Calculated properties

formula; space group; theory; S-site Vzz [×10²¹ V/m²]; quadrupole asymmetry parameter for sulfur; unsigned quadrupole coupling constant (QCC) of S [MHz]; max. NQR freq. (S) [MHz]
S2 Sb2 Se1; No. 166; r2SCAN+rVV10; -4.04; 0.00; 6.79; 3.39